First-principles data

(001) orthorhombic calcium scandate surface (Cmcm)
functional: r²SCAN
surface energy: 1.3 J/m2

magnetoplumbite-type strontium hexagallate
functional: r²SCAN
remark: has imaginary modes
most imaginary phonon frequency: -54 cm-1
highest phonon frequency: 784 cm-1